Within r²SCAN, PdNiSrSi2 (I-4m2) is found to have an unscreened free-carrier plasma energy ħω_p of 5.36 eV, a lowest of the three principal unscreened plasma energies of 5.30 eV, an energy of the lowest plasmon mode of 14.48 eV, a plasmonic FOM (−Re ε/Im ε) at 633 nm of 0.33, an αs (opaque sample) of 40 % and a VLT (10 nm film) of 46 %.

Al3IrBa (Imma) was studied in r²SCAN, where its unscreened free-carrier plasma energy ħω_p equals 1.76 eV, its lowest of the three principal unscreened plasma energies equals 1.67 eV, its energy of the lowest plasmon mode equals 12.43 eV, its αs (opaque sample) equals 52 %, its VLT (10 nm film) equals 23 % and its width of the hyperbolic region equals 0.00 eV.

AlPtMgLa (Amm2) was studied in r²SCAN, where its unscreened free-carrier plasma energy ħω_p equals 3.26 eV, its lowest of the three principal unscreened plasma energies equals 3.01 eV, its energy of the lowest plasmon mode equals 12.79 eV, its plasmonic FOM (−Re ε/Im ε) at 633 nm equals 0.04, its αs (opaque sample) equals 43 % and its VLT (10 nm film) equals 23 %.

Fe5Al3 (Cmmm) was studied in r²SCAN, where its unscreened free-carrier plasma energy ħω_p equals 5.23 eV, its lowest of the three principal unscreened plasma energies equals 4.87 eV, its energy of the lowest plasmon mode equals 18.69 eV, its αs (opaque sample) equals 41 %, its VLT (10 nm film) equals 26 % and its width of the hyperbolic region equals 0.00 eV.